First-principles data

PBEsol predicts that ZnHgTe2 (P3m1) has a conventional cell volume of 124.8 Å³, a number of formula units Z of 1 and a volume per atom of 31.20 Å³.